First-principles data

## ordered W0.5Mo0.5 [Cmm2]
WC results
cell volume: 250.8 Å³
number of atoms in the cell: 16
volume per atom: 15.67 Å³

## ZrV2GaN [Cmcm]
DFT (PBEsol) results
cell volume (Z = 4): 263.5 Å³

## Hg2ZnSSe2 [Cm]
DFT (LDA) results
unit cell volume: 298.0 Å³
number of formula units Z: 2

## AgCoS2 [I-42d]
DFT (r2SCAN) results
unit cell volume (Z = 4): 315.2 Å³

## Cs6PbSe4 [P63mc]
r2SCAN+rVV10 results
cell volume (Z = 2): 941.8 Å³
volume per atom: 42.81 Å³

## PbCdSeTe [R3m]
PET-OMAD-S (machine-learned potential) results
conventional cell volume (hexagonal axes, 12 atoms): 330.3 Å³
volume per atom: 27.52 Å³

## AgGaSiS4 [I-4]
HSEsol results
unit-cell volume: 291.6 Å³
number of formula units Z: 2

## Ga4As3N [P-43m]
DFT (LDA) results
cell volume V: 153.1 Å³
number of formula units Z: 1

## VCo7 [P-6m2]
r2SCAN+rVV10 results
remark: doubtful
unit cell volume: 85.87 Å³
number of formula units Z: 1
volume per atom: 10.73 Å³

## RaZrO3 [Pm-3m]
r2SCAN+D3(BJ)-ATM results
volume of the unit cell (5 atoms): 76.05 Å³
volume per atom: 15.21 Å³

## AcMoO3 [Imma]
r2SCAN+U results
volume of the unit cell (Z = 4): 280.4 Å³

## Fr2KGaCl6 [Fm-3m]
DFT (r2SCAN) results
conventional cell volume: 1246 Å³
number of atoms in the cell: 40

## InScGaB2N5 [Cm]
DFT (PBEsol) results
cell volume V: 198.4 Å³
number of formula units Z: 2
volume per atom: 9.922 Å³

## UAg2Si2 [I4/mmm]
MACE-MPA-0 (machine-learned potential) results
unit cell volume (10 atoms): 184.9 Å³

## Ni3Co4Ag [Cm]
PET-OMat-S (machine-learned potential) results
cell volume (16 atoms): 186.9 Å³
volume per atom: 11.68 Å³

## HoNiPb5 [Cmcm]
DFT (r2SCAN) results
conventional cell volume: 3669 Å³
number of formula units Z: 20